DFT results

Task: estimate the r2SCAN result for Ti₂TaN₂ [C2/m].
Answer: unit cell volume (120 atoms) 1375 Å³